{"formula": "rock-salt TiN", "sg": "Fm-3m", "case": "-2% uniaxial strain along [111]", "xc": "DFT (r2SCAN)", "DOS within ~0.2 eV of EF [states/eV per atom]": 0.405, "Fermi velocity averaged over the Fermi surface [10⁵ m/s]": 7.281, "directionally averaged bare plasma frequency [eV]": 7.926, "ħω_p,ab [eV]": 7.848, "Drude plasma frequency for light polarized along c [eV]": 8.081, "direction-averaged resistivity scaling figure of merit (ρ0λ) [10⁻¹⁶ Ω m²]": 5.979, "observed": "unstrained TiN (Fm-3m): plasma energy = 7 eV"}
{"formula": "InPd", "sg": "P-6m2", "xc": "DFT (r2SCAN)", "DOS within ~0.2 eV of EF [states/eV per atom]": 0.426, "Fermi velocity averaged over the Fermi surface [10⁵ m/s]": 8.134, "directionally averaged bare plasma frequency [eV]": 7.161, "ħω_p,ab [eV]": 6.527, "Drude plasma frequency for light polarized along c [eV]": 8.286, "direction-averaged resistivity scaling figure of merit (ρ0λ) [10⁻¹⁶ Ω m²]": 9.483}
{"formula": "HfNbCN", "sg": "P3m1", "xc": "DFT-PBE", "DOS within ~0.2 eV of EF [states/eV per atom]": 0.174, "Fermi velocity averaged over the Fermi surface [10⁵ m/s]": 4.662}
{"formula": "SrZn2Ge2", "sg": "I4/mmm", "case": "on the lattice of SrNi2Ge2", "xc": "DFT-PBEsol", "DOS within ~0.2 eV of EF [states/eV per atom]": 0.263}
{"formula": "alpha-Sn", "sg": "Fd3̄m", "case": "+1% (001) biaxial strain, out-of-plane dimension fixed", "xc": "DFT-PBEsol", "DOS within ~0.2 eV of EF [states/eV per atom]": 0.078}
{"formula": "AlCu", "sg": "P63/mmc", "xc": "PW91", "DOS within ~0.2 eV of EF [states/eV per atom]": 0.404, "Fermi velocity averaged over the Fermi surface [10⁵ m/s]": 10.12}
{"formula": "Cu", "sg": "Fm-3m", "xc": "TPSS", "DOS within ~0.2 eV of EF [states/eV per atom]": 0.294, "Fermi velocity averaged over the Fermi surface [10⁵ m/s]": 11.07}
{"formula": "Ta2VCN2", "sg": "P3m1", "xc": "DFT (LDA)", "DOS within ~0.2 eV of EF [states/eV per atom]": 0.483}
{"formula": "Hf₂CSn MAX phase", "xc": "PW91", "DOS within ~0.2 eV of EF [states/eV per atom]": 0.381}
{"formula": "L12 Pt₃Pb", "sg": "Pm3̄m", "xc": "DFT-PBEsol", "DOS within ~0.2 eV of EF [states/eV per atom]": 0.296, "Fermi velocity averaged over the Fermi surface [10⁵ m/s]": 2.981, "Hill-averaged shear modulus GH [GPa]": 53.14, "Hill Young's modulus EH [GPa]": 146.9, "c11 [GPa]": 259.8, "c12 [GPa]": 181.7}
{"formula": "body-centered cubic Nb", "case": "-1% uniaxial strain parallel to [110]", "xc": "TPSS", "DOS within ~0.2 eV of EF [states/eV per atom]": 1.516, "Fermi velocity averaged over the Fermi surface [10⁵ m/s]": 5.587}
{"formula": "Ta-Mo compound TaMo", "sg": "Cmmm", "xc": "DFT-PBEsol", "DOS within ~0.2 eV of EF [states/eV per atom]": 0.666, "Fermi velocity averaged over the Fermi surface [10⁵ m/s]": 6.939, "directionally averaged bare plasma frequency [eV]": 8.033, "direction-averaged resistivity scaling figure of merit (ρ0λ) [10⁻¹⁶ Ω m²]": 6.410}
{"formula": "V", "sg": "Im3̄m", "xc": "DFT-PBEsol", "DOS within ~0.2 eV of EF [states/eV per atom]": 1.708, "Fermi velocity averaged over the Fermi surface [10⁵ m/s]": 4.102, "directionally averaged bare plasma frequency [eV]": 8.424, "direction-averaged resistivity scaling figure of merit (ρ0λ) [10⁻¹⁶ Ω m²]": 3.374, "observed": "plasma energy = 5.2 eV"}
{"formula": "Ru-Ni compound RuNi", "sg": "R3̄m", "xc": "optB86b-vdW", "DOS within ~0.2 eV of EF [states/eV per atom]": 1.321, "Fermi velocity averaged over the Fermi surface [10⁵ m/s]": 3.712}
{"formula": "lithium copper silicide (LiCu₂Si)", "sg": "Fm3̄m", "xc": "WC", "DOS within ~0.2 eV of EF [states/eV per atom]": 0.223, "Fermi velocity averaged over the Fermi surface [10⁵ m/s]": 10.68}
{"formula": "Ni-Cu-Al compound NiCu₂Al", "sg": "F4̄3m", "xc": "DFT-PBEsol", "DOS within ~0.2 eV of EF [states/eV per atom]": 0.398, "Fermi velocity averaged over the Fermi surface [10⁵ m/s]": 8.105, "Hill-averaged shear modulus GH [GPa]": 40.95, "Hill Young's modulus EH [GPa]": 113.7, "c11 [GPa]": 172.3, "c12 [GPa]": 167.5}